r2SCAN predicts that BiCu2O3 in P21/c has a conventional cell volume of 327.1 Å³, a number of atoms in the cell of 24 and a volume per atom of 13.63 Å³. HSE06 predicts that Gd₄Ga₂O₉ in No. 14 has a conventional cell volume (60 atoms) of 872.4 Å³ and a volume per atom of 14.54 Å³. PET-OMat-S (machine-learned potential) gives Ag₂SnS₂Se in No. 36 a conventional cell volume (Z = 4) of 629.0 Å³. HSE06+D3 gives β-V₂O₅ a conventional cell volume of 163.5 Å³, a number of atoms in the cell of 14 and a volume per atom of 11.68 Å³.